r2SCAN with HSE06 band edges predicts that a vacant O site (Va_O) in Al2Ca3Si3O12 garnet (optimal growth conditions for forming the defect) has a formation energy with the Fermi level at midgap of 1.64 eV.
r2SCAN gives trigonal LaSb2O6 (#162) a visible light transmittance of a 10 nm film of 87 %, a hyperbolic bandwidth of 0.66 eV and an avg. Im ε_inter for λ from 800 to 2500 nm of 0.17.
r2SCAN predicts that KLuS2 (R-3m) has a √⟨u²⟩ per Cartesian component for K at 0 K of 0.060 Å, a √⟨u²⟩ per Cartesian component for Lu at 0 K of 0.034 Å and a √⟨u²⟩ per Cartesian component for S at 0 K of 0.051 Å.
r2SCAN with HSE06 band edges predicts that a film of CaIr on a-Al2O3 (remark: a learned potential made the glass; doubtful) has a Φ_Bp of 5.026 eV.
r2SCAN gives Ti3SnB (Pm-3m) a ΔH_f of -0.53 eV per atom.
r2SCAN with HSE06 band edges predicts that a film of Nb3Co on a-ZrO2 (remark: a learned potential made the glass; doubtful) has a Φ_Bp of 4.001 eV.
r2SCAN+rVV10 predicts that triclinic C10H16N2O7 (#1) has a D_calc of 1.49 g/cm³.
r2SCAN predicts that hexagonal SnSc4N3(10-11) (#194) has a γ_surf of 1.56 J/m^2.
r2SCAN shifted to the HSE06 gap gives trigonal Am2CaRa3O9 (#164) a n_∞ of 2.13, an electronic contribution to the dielectric constant of 4.54, a n at 589 nm of 2.21, a birefringence in the long-wavelength limit of 0.001, an optical anisotropy Δn (589 nm) of 0.005 and an Abbe number (ν_d) of 17.
r2SCAN shifted to the HSE06 gap predicts that CeGdZn2As2O2 (P4mm) has a calculated absorption edge offset above E_g of 0.01 eV, an energy at which direct absorption first reaches 10 per micrometre of 3.63 eV, a direct optical absorption coefficient α at λ = 589 nm of 0.79 per μm and a maximum theoretical PV efficiency for a 0.5-micrometer-thick absorber (direct absorption only) of 24.5 %.
PBEsol predicts that AlGa2P2Sb (Cm) (+2% biaxial strain in the (100) plane, other dimensions held) (remark: doubtful) has a mean electronic dielectric constant ε_∞ of 12.31 and a polarization-averaged long-wavelength refractive index of 3.508.
r2SCAN+rVV10 gives rhombohedral AmFr8O6 (#148) an Am 6d PDOS per atom integrated over occupied states of 1.5, an E_F-referenced center of mass of the occupied Am 6d partial DOS of -2.98 eV, an Am 5f PDOS per atom integrated over occupied states of 5.9, an E_F-referenced center of mass of the occupied Am 5f partial DOS of -1.37 eV, an O 2p PDOS per atom integrated over occupied states of 5.1 and an E_F-referenced center of mass of the occupied O 2p partial DOS of -2.18 eV.